## YPt2(100) (Fd-3m) on a BeS(100) (F-43m) substrate
r²SCAN+rVV10 with HSE06 band edges results
remark: this method failed a lab check: a barrier's change between two metals on one substrate
Schottky barrier to the conduction band: 1.25 eV
Schottky barrier to the valence band: 2.83 eV

## Zr(0001) (P6_3/mmc) on an YScO3(110) (Pnma) substrate
r²SCAN+rVV10 with HSE06 band edges results
remark: this method failed a lab check: a barrier's change between two metals on one substrate
Schottky barrier to the conduction band: 1.90 eV
Schottky barrier to the valence band: 4.40 eV